With r²SCAN+rVV10, we obtain for orthorhombic GeSe(001) on a pyrochlore La2Zr2O7(110) substrate a work of interfacial separation of 0.65 J m⁻², a minimum interfacial distance of 1.87 angstrom and a potential step due to the interface dipole of 1.47 eV.
With r²SCAN with HSE06 band edges, we obtain for a Sr dopant on a Ca site (Sr_Ca) in cotunnite-type calcium hydride (Pnma) a transition level (2+/0) above Ev of 0.92 eV and a transition level (2+/0) below Ec of 3.14 eV.
Calculations on SnIrMnTi (F-43m) (at T = 600 K) with r²SCAN yield an ω at 50% κph accumulation (100 nm grains) of 44 cm^-1 and an ω at 90% κph accumulation (100 nm grains) of 147 cm^-1.
With TM, we obtain for a Mo dopant on an Ir site (Mo_Ir) in IrCr3 (Pm-3n) (1 out of 8) a DOS within ~0.4 eV of EF of 1.312 states/eV per atom.
With r²SCAN+rVV10 shifted to the HSE06 gap, we obtain for RuCdCl6 (C2/m) a static refractive index n(0) of 1.99, an ε_inf of 3.98, a real refractive index (589 nm) of 2.21, a long-wavelength birefringence of 0.156, an optical anisotropy Δn (589 nm) of 0.307 and a direct absorption onset at α = 1 μm⁻¹ of 2.08 eV.
Calculations on rhombohedral InBO3(10-11) covered by trigonal Se(10-10) with r²SCAN+rVV10 with HSE06 band edges yield a valence band offset of Se with respect to InBO3 of 2.00 eV and a conduction band offset of Se with respect to InBO3 of -1.19 eV.
With LDA+SOC, we obtain for Co2NiGeSi2 (P4mm) a DOS within ~0.2 eV of EF of 0.758 states/eV per atom, a highest spin moment of any atom of 0.195 Bohr magnetons and a max. abs. orbital moment on a single atom of 0.008 Bohr magnetons.
With HSE, we obtain for the (110) surface of MoRhPt (I4mm) (3.9 Å film) (remark: doubtful) an E_vac − EF of 4.82 eV.
With r²SCAN+rVV10, we obtain for orthorhombic Nb3B4(001) on a trigonal Ni2In3(01-11) substrate a work of interfacial separation of 3.06 J m⁻², a minimum interfacial distance of 2.10 angstrom and a junction contact potential of -0.31 eV.
With r²SCAN, we obtain for Ni3Co (Pmm2) an EFG tensor eigenvalue Vzz for Co of 0.71 ×10²¹ V/m², an EFG asymmetry parameter η at the Co site of 0.20, a Co quadrupolar coupling constant CQ (absolute value) of 7.20 MHz and a highest Co NQR frequency of 1.54 MHz.
With r²SCAN, we obtain for PtCoFeTa (Pmmm) a calculated Eg^SOC of 0.00 eV.
Calculations on MgMnF6 (P312) with mTASK (remark: doubtful) yield a reciprocal of the direction-averaged inverse hole effective mass of 5.019 m_e.
Calculations on CoFe3 (P4/mmm) with r²SCAN yield a ΔHf of -0.13 eV per atom.
Calculations on AlInMgSe4 (I-4) (at T = 600 K) with r²SCAN+rVV10 yield an ω at 50% κph accumulation (100 nm grains) of 40 cm^-1 and an ω at 90% κph accumulation (100 nm grains) of 87 cm^-1.
With r²SCAN, we obtain for OsCa2N4 (P2_1) a hole eff. mass (7° from [101]) of 4.3 m_e, a b-axis hole mass mh,b of 6.2 m_e and a hole eff. mass (16° from [10−1]) of 9.1 m_e.
With r²SCAN, we obtain for Cu4RbSe3 (P4/mmm) a bulk modulus of 45 GPa.
Calculations on a Co dopant on a Si site (Co_Si) in glassy Si40N40O20 (avg. over sites) with r²SCAN (remark: the same calculation in HSE06 failed its lab check in oxides; a learned potential made the glass) yield a donor level (+/0) above Ev of -0.20 eV, an acceptor level (0/−) above Ev of 0.65 eV, a double acceptor level (−/2−) above Ev of 1.98 eV and a transition level (+/−) above Ev of 0.22 eV.
With r²SCAN with HSE06 band edges, we obtain for a Ge dopant on a B site (Ge_B) in CaSiB2O6 (R-3) (growth conditions giving the lowest defect formation energy) a defect formation energy E^f for a mid-gap Fermi level of 1.69 eV.
Calculations on BiSrCsBr6 (P-31c) with PET-MAD-S 1.6 (machine-learned potential) yield a ΔHf of -1.78 eV per atom.
With r²SCAN+U+rVV10, we obtain for MnMgTl2Br6 (P2_1/c) a modulus of the Mn atomic spin moment with SO coupling of 4.55 Bohr magnetons.
Calculations on the (010) surface of BeB2C2 (Pmmn) (top layer Be, then B4C4, from the bulk band edges) with HSE yield a CBM depth below vacuum of 3.15 eV.
With r²SCAN, we obtain for BaIn6 (P4/nbm) a free-carrier plasma energy without interband screening of 3.66 eV, a lowest principal unscreened plasma frequency of 2.40 eV, a position of the lowest plasmon resonance of 10.50 eV, a quasi-static Q_LSPR (−ε1/ε2) at 633 nm of 0.11, an αs (opaque sample) of 35 % and a T_vis of a 10 nm film of 14 %.
With r²SCAN, we obtain for Ga3Y2Ge (Pmm2) a crystallographic density Dx of 6.19 g/cm3.
Calculations on ordered Zr0.5Ti1.5N (Imma) (at a pressure of 8 GPa) with HSE yield a DOS within ~0.4 eV of EF of 0.343 states/eV per atom.